When CeSrP2 (R-3m, rhombohedral) is calculated with r2SCAN+rVV10, the volume of the conventional unit cell (hexagonal axes) is 317.5 Å³ and the number of atoms in the cell is 12. We ran PBEsol on CN (F-43m, cubic) and found that its volume of the conventional unit cell is 47.93 Å³, its number of atoms in the cell is 8 and its volume per atom is 5.992 Å³. We ran r2SCAN0 on Al2FeO4 spinel and found that its volume of the conventional unit cell (Z = 8) is 530.9 Å³. When Mg5Te4Se (I4/mmm, tetragonal) is calculated with r²SCAN, the volume of the conventional unit cell is 504.8 Å³ and the number of atoms in the cell is 20. We ran r²SCAN on AcY4BaO8 (Pmn21, orthorhombic) and found that its volume of the conventional unit cell is 431.5 Å³ and its number of atoms in the cell is 28. We ran PET-OMat-S (machine-learned potential) on Al6CrTa (P4/mmm, tetragonal) and found that its volume of the conventional unit cell is 121.7 Å³ and its number of formula units Z is 1. When ZrVGe (I4/mmm) is calculated with r²SCAN, the volume of the conventional unit cell is 205.8 Å³, the number of atoms in the cell is 12 and the volume per atom is 17.15 Å³. We ran r²SCAN on FeNi2 (Pmma) and found that its volume of the conventional unit cell (24 atoms) is 263.0 Å³. When CuAl2 (P-3m1, trigonal) is calculated with PBEsol, the volume of the conventional unit cell (3 atoms) is 43.11 Å³. We ran PBE on fcc Pd and found that its volume of the conventional unit cell is 61.34 Å³ and its number of atoms in the cell is 4. We ran RPBE on BiMg3Li4 (Im-3m, cubic) and found that its volume of the conventional unit cell is 340.8 Å³ and its number of atoms in the cell is 16. When CdCsAs (P4/nmm, tetragonal) is calculated with r2SCAN+rVV10, the volume of the conventional unit cell (6 atoms) is 185.0 Å³ and the volume per atom is 30.84 Å³. We ran MS2 on NbAlO4 (P-4m2, tetragonal) and found that its volume of the conventional unit cell is 59.38 Å³ and its number of atoms in the cell is 6. We ran PBE+U on NiCoGd3 (C2/m, monoclinic) and found that its volume of the conventional unit cell is 464.0 Å³ and its number of atoms in the cell is 20. We ran r²SCAN on YGe3N3 (C2221, orthorhombic) and found that its volume of the conventional unit cell (Z = 8) is 899.4 Å³. We ran rVV10 on InGeTe3 (P-31m) and found that its volume of the conventional unit cell (10 atoms) is 329.8 Å³.